According to PET-OMat-S (machine-learned potential), tetragonal ordered Cs₁.₅Rb₀.₅Te (space group P4̄m2) (-0.75% equibiaxial strain in (001)) has a lowest optical phonon at the zone centre (negative if imaginary) of 34.44 cm⁻¹.
At the HSE06 level, tetragonal Ag4 In1 Sn1 (space group P4/mmm) shows a lowest optical phonon at the zone centre (negative if imaginary) of 51.23 cm⁻¹.
According to MACE-MPA-0 (machine-learned potential), tetragonal Ti1 V1 Zn4 (space group P4/mmm) has a lowest optical phonon at the zone centre (negative if imaginary) of 85.39 cm⁻¹.
According to PET-OMat-S (machine-learned potential), orthorhombic Ga4 Pt2 Sc1 Sr1 (space group Amm2) has a lowest optical phonon at the zone centre (negative if imaginary) of 51.70 cm⁻¹.
At the optB88-vdW level, TiCr2Mn (space group F-43m) shows a lowest optical phonon at the zone centre (negative if imaginary) of 252.7 cm⁻¹.
According to HSE06, tetragonal In1 Ir2 W1 (space group P4/mmm) has a lowest optical phonon at the zone centre (negative if imaginary) of 101.0 cm⁻¹.
According to LDA, orthorhombic S (space group Cmme) (remark: doubtful: it relaxed to a cell whose proportions differ from the given one's by over 8%) has a lowest optical phonon at the zone centre (negative if imaginary) of 77.31 cm⁻¹.
According to r2SCAN, rhombohedral Ge1 O6 Sc2 Zn1 (space group R3) has a lowest optical phonon at the zone centre (negative if imaginary) of 105.0 cm⁻¹.
According to PBEsol, rhombohedral Lu2 N1 Sn1 (space group R3̄m) has a lowest optical phonon at the zone centre (negative if imaginary) of 80.90 cm⁻¹, a resistivity from phonons at 300 K (in the basal plane) of 12.74 μΩ cm, a resistivity from phonons at 300 K (along c) of 48.11 μΩ cm, an electron-phonon coupling constant λ of 0.229 and an electrons' mean free path at 300 K of 12.54 nm.
According to r2SCAN+D3(BJ), Ti3Sn2S5Se5 (space group P3m1) has a lowest optical phonon at the zone centre (negative if imaginary) of 14.81 cm⁻¹.
At the r2SCAN level, triclinic As1 Cu1 O4 Pb1 (space group P1̄) (-1.5% equibiaxial strain in (001)) shows a lowest optical phonon at the zone centre (negative if imaginary) of 53.85 cm⁻¹, a mean electronic relative permittivity of 4.330 and a long-wavelength refractive index (mean over directions) of 2.081.
At the SevenNet-l3i5 (machine-learned potential) level, tetragonal Cu1 La1 Sc2 (space group P4mm) shows a lowest optical phonon at the zone centre (negative if imaginary) of 59.80 cm⁻¹.